DFT results

When rhombohedral scandium molybdenum oxide (Sc6MoO12) in No. 148 is calculated with PET-OMat-S (machine-learned potential), the volume of the unit cell (hexagonal axes, Z = 3) is 661.4 Å³.
We ran HSE06 on orthorhombic In2AsPS6 in No. 44 and found that its volume of the unit cell (20 atoms) is 536.5 Å³.
When Cu3Al4AsS6 in R3 is calculated with r2SCAN, the volume of the unit cell (hexagonal axes, Z = 3) is 796.3 Å³ and the volume per atom is 18.96 Å³.
When tetragonal iron chloride (FeCl2) in No. 136 is calculated with PBE (remark: not the ground state), the volume of the unit cell (6 atoms) is 126.6 Å³ and the volume per atom is 21.10 Å³.
We ran PBE+U on monoclinic sodium vanadium nickel oxide (Na4V7NiO16) in No. 6 and found that its volume of the unit cell is 297.4 Å³ and its number of formula units Z is 1.
We ran LDA on wurtzite ZnO and found that its volume of the unit cell (Z = 2) is 44.92 Å³.
When monoclinic Zn8S6TeSe in No. 6 is calculated with SevenNet-0 (machine-learned potential), the volume of the unit cell is 347.4 Å³ and the number of atoms in the cell is 16.
When trigonal S in No. 152 is calculated with PBE+D4, the volume of the unit cell is 68.96 Å³ and the number of atoms in the cell is 3.
When KZnP in P213 is calculated with r2SCAN, the volume of the unit cell (12 atoms) is 286.1 Å³.
We ran r2SCAN on tetragonal copper gold gallium selenide (Cu2AuGaSe4) in No. 121 and found that its volume of the unit cell (Z = 2) is 355.4 Å³ and its volume per atom is 22.21 Å³.
When cubic lithium aluminum silicide (LiAlSi) in No. 216 is calculated with PBEsol+D3, the volume of the unit cell is 204.4 Å³ and the number of formula units Z is 4.
We ran PBEsol on CsCl-type ScPt and found that its volume of the unit cell (2 atoms) is 34.62 Å³.
When rhombohedral tin germanide (Sn3Ge7) in No. 160 is calculated with PBEsol, the volume of the unit cell (hexagonal axes) is 788.6 Å³, the number of formula units Z is 3 and the volume per atom is 26.29 Å³.
When gray antimony (Sb) is calculated with LDA, the volume of the unit cell (hexagonal axes) is 178.2 Å³ and the number of atoms in the cell is 6.
When tetragonal Mg5SSe4 in No. 139 is calculated with HSE06, the volume of the unit cell is 397.0 Å³ and the number of formula units Z is 2.
When cubic Cu-Ni-Pb compound Cu2NiPb in No. 225 is calculated with r²SCAN+rVV10, the volume of the unit cell is 227.6 Å³ and the number of atoms in the cell is 16.